Ba2TlIO6 (R-3) by PBEsol → volume of the unit cell (hexagonal axes) 505.0 Å³, number of formula units Z 3, volume per atom 16.83 Å³
rhombohedral AlBiCdTe (R3m) by HSE06+D3 → unit cell volume (hexagonal axes) 381.4 Å³, number of atoms in the cell 12
NiMnF8 (C2/m) by r²SCAN+U → unit cell volume (20 atoms) 235.8 Å³
hexagonal HIOSr (P6₃mc) by r²SCAN → volume of the conventional unit cell 182.4 Å³, number of atoms in the cell 8